HSE06 predicts that Ag₂GeF₈ (space group No. 12) has an electronic permittivity of 2.80, a refractive index of 1.67, a birefringence of 0.240, a reflectance below the gap of 0.063 and an electronic polarisability of 12.6 Å³ per formula unit.
r2SCAN and r2SCAN+rVV10 predicts that SeO2 (space group Cc) has an electronic permittivity of 3.51, an ionic permittivity of 5.05, a refractive index of 1.87, a birefringence of 0.204, a reflectance below the gap of 0.092 and an electronic polarisability of 5.04 Å³ per formula unit. As measured, SeO2 (P42/mbc) has a refractive index of 1.76 (at 589 nm) and a size of the birefringence of 0.03 (at 589 nm).
r²SCAN gives B3AsO6 (space group C2) an electronic permittivity of 3.06, an ionic permittivity of 11.4, a refractive index of 1.75, a birefringence of 0.232, a reflectance below the gap of 0.074 and an electronic polarisability of 10.4 Å³ per formula unit.
r²SCAN predicts that RbBiS₂ (space group No. 166) has an electronic permittivity of 6.84, a lowest optical vibration at Γ of 46 cm⁻¹, a highest vibration at Γ, with the longitudinal shift of 263 cm⁻¹ and a mean frequency of the polar vibrations of 57 cm⁻¹.
HSE06 predicts that Ca₄OCl₆ (space group No. 186) has an electronic permittivity of 3.02, a refractive index of 1.74, a birefringence of 0.008, a reflectance below the gap of 0.073 and an electronic polarisability of 23.3 Å³ per formula unit.
HSE06 gives BiMnInO₆ (space group No. 163) an electronic permittivity of 5.57, a refractive index of 2.36, a birefringence of 0.363, a reflectance below the gap of 0.164 and an electronic polarisability of 15.4 Å³ per formula unit.
HSE06 predicts that In₃HfF₇ (space group No. 8) has an electronic permittivity of 3.27, a refractive index of 1.81, a birefringence of 0.170, a reflectance below the gap of 0.083 and an electronic polarisability of 22.5 Å³ per formula unit.
HSE06 gives Mg₂ScCr₃Se₈ (space group No. 166) an electronic permittivity of 7.37, a refractive index of 2.71, a birefringence of 0.099, a reflectance below the gap of 0.213 and an electronic polarisability of 51.6 Å³ per formula unit.
HSE06 predicts that KFeCl4 (space group Pnna) has an electronic permittivity of 2.75, a refractive index of 1.66, a birefringence of 0.036, a reflectance below the gap of 0.061 and an electronic polarisability of 14.7 Å³ per formula unit.
r2SCAN+rVV10 and HSE06 gives OsCl₄ (space group No. 65) an electronic permittivity of 4.37, an ionic permittivity of 1.17, a refractive index of 2.09, a birefringence of 0.458, a reflectance below the gap of 0.124 and an electronic polarisability of 14.7 Å³ per formula unit.
HSE06 predicts that MgHgSe₂ (space group No. 31) has an electronic permittivity of 6.22, a refractive index of 2.49, a birefringence of 0.079, a reflectance below the gap of 0.183 and an electronic polarisability of 16.7 Å³ per formula unit.
r²SCAN gives Li₃Sr₂C₆O₆N₆F (space group No. 176) an electronic permittivity of 3.02, an ionic permittivity of 5.42, a refractive index of 1.74, a birefringence of 0.255, a reflectance below the gap of 0.073 and an electronic polarisability of 23.7 Å³ per formula unit.
HSE06 gives CaLaAl₃O₇ (space group No. 35) an electronic permittivity of 3.01, a refractive index of 1.74, a birefringence of 0.036, a reflectance below the gap of 0.072 and an electronic polarisability of 15.0 Å³ per formula unit.
HSE06 predicts that K2NiF4-type Cs₂CdCl₄ (space group No. 139) has an electronic permittivity of 2.73, a refractive index of 1.65, a birefringence of 0.015, a reflectance below the gap of 0.060 and an electronic polarisability of 20.1 Å³ per formula unit.
PBE0 predicts that Ba₂Sc₂O₅ (space group No. 46) has an electronic permittivity of 3.72, a lowest optical vibration at Γ of 83 cm⁻¹ and a highest vibration at Γ, with the longitudinal shift of 736 cm⁻¹.
HSE06 gives CsDyZnTe3 (space group Cmcm) an electronic permittivity of 5.93, a refractive index of 2.44, a birefringence of 0.388, a reflectance below the gap of 0.175 and an electronic polarisability of 31.5 Å³ per formula unit.
r²SCAN gives Ag₃AuSe₂ (space group No. 214) an electronic permittivity of 13.0, an ionic permittivity of 9.27, a refractive index of 3.61, a birefringence of 0.000, a reflectance below the gap of 0.320 and an electronic polarisability of 24.1 Å³ per formula unit.
HSE06 gives LiMnVF₆ (space group No. 102) an electronic permittivity of 2.29, a refractive index of 1.51, a birefringence of 0.023, a reflectance below the gap of 0.042 and an electronic polarisability of 7.54 Å³ per formula unit.
r2SCAN and r2SCAN+rVV10 gives γ-GaSe (space group No. 160) an electronic permittivity of 6.86, an ionic permittivity of 2.10, a refractive index of 2.62, a birefringence of 0.331, a reflectance below the gap of 0.200 and an electronic polarisability of 7.74 Å³ per formula unit. Experiment gives GaSe (phase not stated) an electronic permittivity of 7 (single crystal, optical dielectric constant), a refractive index of 2.94 (at 589 nm) and a size of the birefringence of 0.35 (at 1000 nm, approximate value).
HSE06 gives (NH₄)₂Cu(PO₃F)₂·2H₂O (space group No. 12) an electronic permittivity of 2.35, a refractive index of 1.53, a birefringence of 0.072, a reflectance below the gap of 0.044 and an electronic polarisability of 17.1 Å³ per formula unit.
r2SCAN+U+rVV10 and HSE06 predicts that α-CrO(OH) (space group No. 160) has an electronic permittivity of 3.95, an ionic permittivity of 5.02, a refractive index of 1.99, a birefringence of 0.148, a reflectance below the gap of 0.109 and an electronic polarisability of 4.07 Å³ per formula unit. Experimentally, CrO(OH) (phase not stated) has a refractive index of 1.975 (at 589 nm, along c).
HSE06 predicts that ZnCrSF₅ (space group No. 1) has an electronic permittivity of 2.40, a refractive index of 1.55, a birefringence of 0.135, a reflectance below the gap of 0.046 and an electronic polarisability of 9.80 Å³ per formula unit.
r2SCAN+U and HSE06 predicts that weberite-type Ag₂MgCrF₇ (remark: has imaginary modes) has an electronic permittivity of 2.46, a refractive index of 1.57, a birefringence of 0.011, a reflectance below the gap of 0.049, an electronic polarisability of 11.2 Å³ per formula unit and a highest polar longitudinal frequency of 632 cm-1.
r²SCAN predicts that ZnGeO₃ ilmenite has an electronic permittivity of 4.01, an ionic permittivity of 10.1, a refractive index of 2.00, a birefringence of 0.042, a reflectance below the gap of 0.112 and an electronic polarisability of 5.90 Å³ per formula unit.
HSE06 gives Gd₃NiAlS₇ (space group No. 173) an electronic permittivity of 6.43, a refractive index of 2.54, a birefringence of 0.025, a reflectance below the gap of 0.189 and an electronic polarisability of 38.3 Å³ per formula unit.
r2SCAN+U and HSE06 gives Fe₂(SeO₃)₃ (space group No. 176) an electronic permittivity of 3.72, an ionic permittivity of 6.04, a refractive index of 1.93, a birefringence of 0.118, a reflectance below the gap of 0.100 and an electronic polarisability of 22.8 Å³ per formula unit.
HSE06 predicts that W₂MoTe₂Se₄ (space group No. 187) has an electronic permittivity of 12.2, a refractive index of 3.49, a birefringence of 1.519, a reflectance below the gap of 0.308 and an electronic polarisability of 38.8 Å³ per formula unit.
r²SCAN predicts that Mg2AsPO7 (space group Cm) (remark: has imaginary modes) has an electronic permittivity of 2.80, a refractive index of 1.67, a birefringence of 0.044, a reflectance below the gap of 0.064, an electronic polarisability of 11.0 Å³ per formula unit and a highest polar longitudinal frequency of 1162 cm-1.
r²SCAN predicts that pyrochlore Tm₂Ti₂O₇ has an electronic permittivity of 5.39, a refractive index of 2.32, a birefringence of 0.000, a reflectance below the gap of 0.158 and an electronic polarisability of 17.7 Å³ per formula unit.
HSE06 gives BaSm5Al3Si9ON20 (space group P1) an electronic permittivity of 4.73, a lowest optical vibration at Γ of -18 cm⁻¹ and a highest vibration at Γ, with the longitudinal shift of 1061 cm⁻¹.
r²SCAN gives CdSe (space group No. 216) (remark: a coarse k-mesh leaves it low) an electronic permittivity of 6.4. Experimentally, CdSe (P63mc) has an electronic permittivity of 6.2.
r2SCAN and HSE06 predicts that CuSbAsO₆ (space group No. 15) has an electronic permittivity of 3.96, an ionic permittivity of 6.75, a refractive index of 1.99, a birefringence of 0.149, a reflectance below the gap of 0.110 and an electronic polarisability of 11.6 Å³ per formula unit.